Calculated properties

1. orthorhombic SrSc4Te6 (Cmcm, no. 63): r²SCAN+rVV10 cell volume V 1253 Å³, number of formula units Z 4, volume per atom 28.47 Å³
2. FeNi4Zn3 (P4/mmm): DFT (r2SCAN) volume of the conventional unit cell (Z = 1) 92.56 Å³
3. TiMoCSi (R3m): DFT (r2SCAN) volume of the unit cell (hexagonal axes, Z = 3) 156.6 Å³, volume per atom 13.05 Å³
4. tetragonal Cd4SSeTe2 (P-42m, no. 111): DFT (r2SCAN) unit cell volume (8 atoms) 247.7 Å³, volume per atom 30.97 Å³
5. tetragonal BaSr2O2(O2) (I4/mmm, no. 139): hybrid DFT (HSE06) unit-cell volume 240.7 Å³, number of formula units Z 2
6. hexagonal Ca4Nb2O9 (P63/m, no. 176): DFT (r2SCAN) unit-cell volume (Z = 2) 415.7 Å³, volume per atom 13.86 Å³
7. hexagonal La2PdAs2 (P63/mmc, no. 194): r²SCAN+rVV10 unit cell volume (10 atoms) 251.1 Å³
8. moissanite-6H (carborundum): WC unit cell volume (Z = 6) 126.1 Å³, volume per atom 10.51 Å³
9. body-centered cubic strontium: PET-OMAD-S (machine-learned potential) unit cell volume 102.1 Å³, number of atoms in the cell 2
10. cubic ZrIrCoAl (F-43m, no. 216): DFT (r2SCAN) unit cell volume (Z = 4) 241.6 Å³, volume per atom 15.10 Å³
11. trigonal SnSi2 (P3m1, no. 156): PET-OMat-S (machine-learned potential) cell volume 300.6 Å³, number of atoms in the cell 12
12. orthorhombic YScIr (Pnma, no. 62): r²SCAN+SOC volume of the unit cell (12 atoms) 262.6 Å³
13. Mg2CdZnSe2S2 (C2): r²SCAN-L volume of the unit cell 384.7 Å³, number of atoms in the cell 16
14. AuBe5-type ZrNi5 (F-43m, no. 216): optB86b-vdW cell volume V (24 atoms) 294.2 Å³, volume per atom 12.26 Å³
15. tetragonal Cd6InSb (I4/mmm, no. 139): SevenNet-0 (machine-learned potential) unit cell volume (Z = 2) 399.3 Å³
16. rhombohedral Ca6MgCu22 (R3m, no. 160): DFT (r2SCAN) volume of the unit cell (hexagonal axes, Z = 3) 1360 Å³, volume per atom 15.63 Å³